{"compound": "Mg2TeSe", "space_group": "P4/mmm", "method": "vdW-DF3-opt1", "unit cell volume [Å³]": 92.25, "number of formula units Z": 1}
{"compound": "Rh2MgP", "space_group": "Pnma", "method": "r2SCAN meta-GGA", "unit cell volume [Å³]": 228.5, "number of formula units Z": 4}
{"compound": "Cd2BaSb2", "space_group": "P-3m1", "method": "r2SCAN meta-GGA", "conventional cell volume (Z = 1) [Å³]": 163.9}
{"compound": "GeSiO4", "space_group": "Cmmm", "method": "DFT (PBEsol)", "cell volume [Å³]": 103.5, "number of atoms in the cell": 12, "volume per atom [Å³]": 8.623}
{"compound": "zinc blende mercuric sulfide", "method": "DFT (PBEsol)", "volume of the unit cell [Å³]": 204.2, "number of atoms in the cell": 8, "volume per atom [Å³]": 25.53}
{"compound": "AlB3N3Sb", "space_group": "R3m", "method": "DFT (PBEsol)", "unit cell volume (hexagonal axes) [Å³]": 235.4, "number of formula units Z": 3}
{"compound": "Pt6YCa5", "space_group": "Cmmm", "method": "r2SCAN meta-GGA", "cell volume (Z = 2) [Å³]": 501.8}
{"compound": "SnCrSrAs2", "space_group": "Pbcm", "method": "r2SCAN meta-GGA", "unit cell volume [Å³]": 476.8, "number of formula units Z": 4}